DFT-HSE06 gives Cs2Cu3ZrF12 (R-3m) a unit-cell volume (hexagonal axes, Z = 3) of 939.6 Å³ and a volume per atom of 17.40 Å³. r²SCAN+U predicts that trigonal Sr$_3$Fe$_2$PtO$_9$ (P$\bar{3}$m1, #164) has a unit-cell volume of 179.6 Å³, a number of atoms in the cell of 15 and a volume per atom of 11.97 Å³. DFT-r2SCAN predicts that Sr3SnOS4 (R3c) has a unit-cell volume (hexagonal axes, 216 atoms) of 5257 Å³. DFT-r2SCAN predicts that SrUO4 (Cmmm) has a unit-cell volume of 196.4 Å³ and a number of formula units Z of 2. DFT-r2SCAN predicts that tetragonal Sr$_4$ZnCdGe$_4$O$_2$S$_{12}$ (P$\bar{4}$, #81) has a unit-cell volume (24 atoms) of 568.0 Å³. DFT-HSE06 predicts that orthorhombic GaAl$_2$As$_2$P (Cmc2$_1$, #36) has a unit-cell volume of 529.7 Å³ and a number of formula units Z of 4. DFT-r2SCAN predicts that Fe2Rh3Be4Si (P4/mmm) has a unit-cell volume (Z = 1) of 104.7 Å³. r²SCAN+U predicts that triclinic Ag$_7$V$_{18}$O$_{48}$ (P1, #1) has a unit-cell volume of 916.9 Å³ and a number of formula units Z of 1. rev-vdW-DF2 gives monoclinic Bi$_2$Sb$_4$SeTe$_8$ (Cm, #8) a unit-cell volume (Z = 2) of 987.6 Å³ and a volume per atom of 32.92 Å³. Stillinger-Weber (force field) predicts that Cd₂Hg₂SeTeS₂ (Cm, no. 8) has a unit-cell volume of 442.4 Å³ and a number of formula units Z of 2. PET-MAD-S 1.6+D3(BJ) (machine-learned potential) predicts that trigonal Rh$_3$P$_3$I$_5$Br (P31m, #157) has a unit-cell volume (Z = 1) of 302.0 Å³. DFT-HSE06 gives MgCd4ZnO6 (Pm) a unit-cell volume (12 atoms) of 215.9 Å³. DFT-PBE predicts that Zr2CO (R-3m) has a unit-cell volume (hexagonal axes, Z = 3) of 154.1 Å³. DFT-PBEsol gives monoclinic VMnAg$_5$ (Cm, #8) (remark: not the ground state) a unit-cell volume of 224.9 Å³, a number of formula units Z of 2 and a volume per atom of 16.06 Å³. r²SCAN+D3(BJ) predicts that AgBSe2 (P-1) has a unit-cell volume (Z = 2) of 193.0 Å³ and a volume per atom of 24.12 Å³. DFT-r2SCAN predicts that monoclinic SnGe$_3$C$_2$ (Cm, #8) has a unit-cell volume of 197.6 Å³ and a number of atoms in the cell of 12. r²SCAN+rVV10 gives hexagonal KAuTe (P6$_3$/mmc, #194) a unit-cell volume of 182.0 Å³ and a number of formula units Z of 2. DFT-PBEsol gives rhombohedral GaAl$_7$N$_4$Sb$_4$ (R3m, #160) a unit-cell volume (hexagonal axes, 48 atoms) of 812.7 Å³ and a volume per atom of 16.93 Å³. DFT-HSE06 predicts that PtRhCu2 (Cmmm) has a unit-cell volume (8 atoms) of 106.2 Å³. DFT-PBE predicts that Al (Fm-3m) has a unit-cell volume of 65.31 Å³, a number of atoms in the cell of 4 and a volume per atom of 16.33 Å³. r²SCAN+rVV10 gives triclinic Cs$_2$PS$_5$ (P$\bar{1}$, #2) a unit-cell volume (Z = 2) of 488.8 Å³. PET-OMat-S (machine-learned potential) predicts that CoSn (Pm-3m) has a unit-cell volume of 31.40 Å³ and a number of formula units Z of 1. DFT-PBEsol gives SrPtH2 (R-3m) a unit-cell volume (hexagonal axes, 12 atoms) of 192.2 Å³. optB88-vdW predicts that orthorhombic Hf$_3$NbC$_2$N$_2$ (Pmm2, #25) has a unit-cell volume of 95.42 Å³ and a number of formula units Z of 1.